Al3Mo2 [#69]
functional: TPSS
unit-cell volume: 314.1 Å³
number of formula units Z: 4